{"formula": "TiBaOF4", "sg": "Pbcm", "case": "F 1s XPS peak, reference: LiF, in space group 225", "xc": "r²SCAN", "binding energy shift [eV]": 0.16, "initial state part of the shift [eV]": 1.51, "screening part of the shift [eV]": -1.35}